Compound, Space group, Theory, Highest polar longitudinal frequency [cm-1]
NiNbO4, "I41md, tetragonal", r2SCAN+U and HSE06, 793
LiCrW2O8, "C2/c, monoclinic", r2SCAN+U and HSE06, 938
TlPbI3, "Cmcm, orthorhombic", r2SCAN and r2SCAN+rVV10, 118
Ba2HfZrN4, "P4mm, tetragonal", r2SCAN, 746
matlockite-type BaBrF, P4/nmm, r2SCAN and r2SCAN+rVV10, 328
KYSiS4, "P21, monoclinic", r2SCAN, 594
C18H10Ca2CuO14, P-1, r2SCAN+rVV10 and HSE06, 3751
SmSI-type HfNCl, -, r2SCAN and r2SCAN+rVV10, 706
Mn3(AsO4)2, P21/c, r2SCAN+U and HSE06, 884
BaMgF4, "Cmc21, orthorhombic", r2SCAN, 568
FeCO3, "C2/c, monoclinic", r2SCAN+U and HSE06, 1577
Mg5TeSe4, "I-4m2, tetragonal", r2SCAN and r2SCAN+rVV10, 334
Ag2InBSe4, I-4, r2SCAN, 543
Zn2CrF6, "P21/c, monoclinic", r2SCAN+U and HSE06, 558
BaLaAgS3, Cmcm, r2SCAN and r2SCAN+rVV10, 283
SrBi2O6, "P-31m, trigonal", r2SCAN, 583
Na2HPO4·H2O, "P-1, triclinic", r2SCAN, 3518
Li8CoO6, "P63cm, hexagonal", r2SCAN+U and HSE06, 762
MgScRhO4, "Imma, orthorhombic", r2SCAN, 688
BaCuF4, "Cmc21, orthorhombic", r2SCAN and HSE06, 566
NbIrSe4, Cm, r2SCAN and r2SCAN+rVV10, 325
Al2CTe, "I-42d, tetragonal", r2SCAN, 775
Tl2GeSe3, "P-1, triclinic", r2SCAN and r2SCAN+rVV10, 313
Ba2CuHgO4, P4/mmm, r2SCAN and HSE06, 668